First-principles data

BaAl₂PbO₆ (R-3, rhombohedral); DFT (r2SCAN); orientationally averaged effective hole mass (harmonic average): 1.601 m0
In3Al2P3Sb2 (Imm2), -1% uniaxial strain along [100]; DFT (r2SCAN); orientationally averaged effective hole mass (harmonic average): 0.202 m0; ΔE vs. the undeformed cell: 0.791 meV/atom; axial stress under uniaxial loading (tensile positive): -0.943 GPa
Cd₃In₃P₃SeS₂ (Cm, monoclinic); DFT (r2SCAN); orientationally averaged effective hole mass (harmonic average): 0.202 m0; highest Γ-point phonon frequency of the simulation cell: 347.1 cm-1; alloy formation enthalpy from the R3m parent compounds CdInPS and CdInPSe: -0.076 meV/atom
stannite-type CuMn₂InSe₄; DFT (r2SCAN); orientationally averaged effective hole mass (harmonic average): 0.750 m0; maximum local spin moment: 4.354 μB
Ge₉Si₅ (R3m, rhombohedral); DFT (r2SCAN); orientationally averaged effective hole mass (harmonic average): 0.139 m0
In₂Al₅As₆P (R3m, rhombohedral); SCAN+rVV10; orientationally averaged effective hole mass (harmonic average): 0.277 m0
CsLaSe₂ (P-3m1, trigonal); MS0; orientationally averaged effective hole mass (harmonic average): 0.744 m0
Ga₄Si₃GeTe₄ (Cm, monoclinic); rVV10 (remark: doubtful: the gap is so narrow that the bands may be inverted); orientationally averaged effective hole mass (harmonic average): 0.134 m0